DFT results

HSE06 with r²SCAN's spin-orbit shift gives a LaOCl/BiTeBr heterobilayer a calculated upper sheet's gap of 5.90 eV.